We ran optB86b-vdW on hexagonal YSeH (P-6m2) and found that its volume of the conventional unit cell (3 atoms) is 49.23 Å³ and its volume per atom is 16.41 Å³. When tetragonal MoSi (P4/nmm) is calculated with HISS, the volume of the unit cell (4 atoms) is 54.45 Å³ and the volume per atom is 13.61 Å³. When hexagonal ZnHf3B4 (P-6m2) is calculated with r²SCAN, the volume of the unit cell is 98.56 Å³ and the number of atoms in the cell is 8. We ran LDA+SOC on tetragonal Pd2Pt5In (I4/mmm) and found that its volume of the unit cell (16 atoms) is 240.0 Å³. We ran PET-MAD-S 1.6+D3(BJ) (machine-learned potential) on cubic BiLiCs2Br6 (Fm-3m) and found that its unit cell volume is 1361 Å³ and its number of formula units Z is 4. When monoclinic Ga5As3Te3 (Pc) is calculated with rev-vdW-DF2, the unit cell volume (Z = 2) is 588.9 Å³. When SrAu2O4 (I41/a) is calculated with GGA-PBEsol, the unit cell volume (28 atoms) is 387.3 Å³. We ran GGA-PBE on Mg2InN (Cmcm) and found that its unit cell volume is 278.4 Å³ and its number of formula units Z is 4. When tetragonal CeSrNa2F8 (I-4m2) is calculated with r²SCAN, the conventional cell volume (24 atoms) is 342.5 Å³ and the volume per atom is 14.27 Å³. When rutile-type iron(II) fluoride is calculated with GGA-PBE (remark: not the ground state), the cell volume V is 75.40 Å³, the number of atoms in the cell is 6 and the volume per atom is 12.57 Å³. We ran r2SCAN+SOC on rhombohedral ZnPbSSe (R3m) and found that its cell volume (hexagonal axes, Z = 3) is 340.0 Å³ and its volume per atom is 28.33 Å³. When tetragonal NbGe2 (niobium digermanide) (I4/mmm) is calculated with optB88-vdW, the cell volume V is 103.0 Å³ and the number of formula units Z is 2. We ran GGA-PBEsol on BaMgAu (P4/nmm) and found that its cell volume V is 172.5 Å³ and its number of atoms in the cell is 6. When monoclinic InGdCs2O4 (P21) is calculated with r²SCAN, the unit cell volume (16 atoms) is 364.8 Å³ and the volume per atom is 22.80 Å³. We ran r²SCAN on L12 TiNi3 (Pm-3m) and found that its unit cell volume is 45.68 Å³ and its number of atoms in the cell is 4. When Ba2Al3GaO8 (P1) is calculated with HSE, the volume of the unit cell is 212.8 Å³ and the number of atoms in the cell is 14.